Crystal & Symmetry & Theory & Remark & Result & measured \\
\hline
a-Ge$_{48}$Se$_{15}$S$_{37}$ (at.%) & - & r2SCAN+rVV10 & a learned potential made the glass & dens. 3.91 g/cc & - \\
amorphous W79Ta21 & - & r2SCAN & a learned potential made the glass; some cells are partly ordered & dens. 18.0 g/cc & - \\
Ba2GaBi3 & Pmm2 & r2SCAN+rVV10 & - & mass per unit volume 7.24 g/cc & - \\
a-(Al$_2$O$_3$)$_{0.389}$(SrO)$_{0.375}$(SiO$_2$)$_{0.236}$ & - & r2SCAN+rVV10 & a learned potential made the glass & mass density ρ$_m$ 3.343 g/cc; Young's modulus E 84.780 GPa; mean cationic coordination number ⟨CN⟩ 4.937; average distance between bonded atoms 2.083 angstrom; formation energy E$_f$ -3.243 eV atom⁻¹ & - \\
CaYO(BO3) & Pnma & r2SCAN+rVV10 & - & mass per unit volume 3.82 g/cc; decomposition energy (negative if stable) -2 meV/atom; crystal binding energy relative to isolated atoms 6.89 eV atom⁻¹ & - \\
amorphous Ge38Sb6Te29Se27 & - & r2SCAN+rVV10 & a learned potential made the glass & dens. 5.16 g/cc & - \\
ZnTeO4 & P2/c & r2SCAN & - & mass per unit volume 6.38 g/cc; decomposition energy (negative if stable) -19 meV/atom; crystal binding energy relative to isolated atoms 3.77 eV atom⁻¹ & - \\
copper telluride (Cu$_2$Te$_3$) & Pmma & r2SCAN & - & mass per unit volume 6.76 g/cc; decomposition energy (negative if stable) 86 meV/atom; crystal binding energy relative to isolated atoms 2.91 eV atom⁻¹; D(E$_F$) 0.62 per eV per atom & - \\
strontium calcium phosphide (SrCa$_2$P$_2$) & P$\bar{3}$m1 & r2SCAN+rVV10 & - & mass per unit volume 2.69 g/cc; decomposition energy (negative if stable) -39 meV/atom; crystal binding energy relative to isolated atoms 4.04 eV atom⁻¹ & - \\
intermetallic Y$_3$CuZn$_2$ & P4/mmm & r2SCAN & - & mass per unit volume 5.797 g/cc; mean nearest-neighbor separation 3.041 angstrom; length of lattice vector a 3.518 angstrom; lattice constant c 10.67 angstrom; average Cu-site bond length (8 nearest neighbors) 3.021 angstrom & - \\
Ag6ZnSn & Pmm2 & r2SCAN & - & mass per unit volume 9.78 g/cc; decomposition energy (negative if stable) 35 meV/atom; crystal binding energy relative to isolated atoms 2.72 eV atom⁻¹; D(E$_F$) 0.31 per eV per atom & - \\
lithium silver vanadium fluoride (LiAgVF$_6$) & P312 & r2SCAN & - & mass per unit volume 4.316 g/cc; mean nearest-neighbor separation 1.948 angstrom; length of lattice vector a 5.188 angstrom; lattice constant c 4.617 angstrom; average Ag-site bond length (6 nearest neighbors) 2.327 angstrom & - \\
Sc$_3$SbTe$_3$ & Pmmm & r2SCAN & - & mass per unit volume 5.28 g/cc; decomposition energy (negative if stable) 40 meV/atom; crystal binding energy relative to isolated atoms 4.36 eV atom⁻¹; D(E$_F$) 0.06 per eV per atom & - \\
a-In$_{17}$Sb$_{12}$Te$_{63}$Se$_8$ (at.%) & - & r2SCAN+rVV10 & a learned potential made the glass & dens. 5.75 g/cc & - \\
BaLaW$_2$ON$_5$ & Cm & r2SCAN & - & mass per unit volume 8.95 g/cc; crystal binding energy relative to isolated atoms 6.22 eV atom⁻¹ & - \\
yttrium ruthenium germanide (YRu$_2$Ge$_2$) & I4/mmm & r2SCAN & - & mass per unit volume 8.213 g/cc; mean nearest-neighbor separation 2.584 angstrom; length of lattice vector a 4.242 angstrom; lattice constant c 9.804 angstrom; average Y-site bond length (18 nearest neighbors) 3.293 angstrom & a = 4.225, c = 9.837 Å (CeAl2Ga2 type) \\